Calculated properties

When the cesium uranium chloride Cs₂UCl₇ [C2/c, no. 15] is calculated with r2SCAN+U, the computed band gap is 1.25 eV.